Computed values

Formula & Symmetry & Theory & net spin moment [Bohr magnetons per atom] \\
\hline
ThCr2Si2-type BaPd2As2 & - & r2SCAN meta-GGA & 0.00 \\
tin niobate & P-31m & r2SCAN+rVV10 & 0.00 \\
ScHf2TiN5 & Cm & r2SCAN meta-GGA & 0.00 \\
Sc2MgRe & P4/mmm & r2SCAN meta-GGA & 0.00 \\
ZrH & P4/nmm & vdW-DF3-opt2 & 0.00 \\
Na5(CN)(CN2)2 & I4mm & r2SCAN meta-GGA & 0.00 \\
Y3ScO6 & P21/m & r2SCAN meta-GGA & 0.00 \\
Ca3Co3Fe2O12 & Pm & r2SCAN+U & 0.35 \\
La2ScIn & Fm-3m & DFT (PBE) & 0.18 \\
PbO & P-1 & r2SCAN+rVV10 & 0.00 \\
TaIrGe & Pnma & DFT (PBE) & 0.00 \\
K2Ag & P6/mmm & DFT (PBE) & 0.00 \\